First-principles data

r2SCAN+rVV10 predicts that BN (0001) [P63/mmc] covered by CuInS2 (101) [I-42d] has an ideal work of separation of 0.238 J m-2, a minimum interfacial distance of 3.15 angstrom and an interfacial dipole energy of 0.223 eV.